DFT results

compound, space group, method, states at Fermi level with spin-orbit coupling [per eV per atom]
BaRh2Sn, Pmmn, DFT (r2SCAN), 0.64